DFT results

DFT-r2SCAN gives Ti3Ta2MoB4 (space group Amm2, no. 38) a states at the Fermi level of 0.53 per eV per atom.